Simulation summary

crystal  symmetry  functional  result
MoCo2Al  Fm-3m  TM  unit cell volume 199.5 Å³; number of formula units Z 4
LiO (lithium peroxide)  #189  GGA-PBEsol  unit cell volume (12 atoms) 96.57 Å³; volume per atom 8.048 Å³
BaSr2Sn3O9  #5  r²SCAN+rVV10  unit-cell volume (Z = 4) 806.4 Å³
SnCd4S3Se2  #12  PET-OMat-S (machine-learned potential)  volume of the unit cell 456.5 Å³; number of formula units Z 2
In2AuSb3  #164  revPBE+D3(BJ)  conventional cell volume 153.5 Å³; number of atoms in the cell 6
RhSbSe  #198  r²SCAN  unit cell volume 241.1 Å³; number of formula units Z 4
Ta2V3Re  #166  HSE  unit cell volume (hexagonal axes) 272.2 Å³; number of formula units Z 3; volume per atom 15.12 Å³
W3Ta8Mo  Immm  HISS  cell volume V (24 atoms) 411.2 Å³
V2Si  #140  GGA-PBEsol  unit cell volume (Z = 4) 155.2 Å³
normal spinel magnesium aluminate  -  r²SCAN  unit-cell volume 528.1 Å³; number of atoms in the cell 56
Li2Cu5S5  #156  r²SCAN  unit cell volume 376.3 Å³; number of formula units Z 2; volume per atom 15.68 Å³
LiCo5Mn6Si12N24  #1  r²SCAN  cell volume V 497.8 Å³; number of atoms in the cell 48
InBAsSb  #25  GGA-PBE  unit-cell volume (4 atoms) 94.71 Å³
YScZn  #62  r²SCAN  volume of the conventional unit cell 276.6 Å³; number of formula units Z 4; volume per atom 23.05 Å³
Cu2GeSeTe2  #8  r²SCAN  unit cell volume (Z = 2) 300.3 Å³
Cd5Hg2STe6  Cm  GGA-PBEsol  cell volume V 921.8 Å³; number of atoms in the cell 28; volume per atom 32.92 Å³